Calculated properties

| crystal | symmetry | method | spin magnetisation [T] |
|---|---|---|---|
| Zn2CrN3 | Cmc21, #36 | r2SCAN with spin–orbit coupling | 0.17 |